Calculated properties

LaSc<sub>2</sub>Ge<sub>3</sub> (space group Pnma, No. 62) | r2SCAN meta-GGA | formation enthalpy -0.80 eV atom⁻¹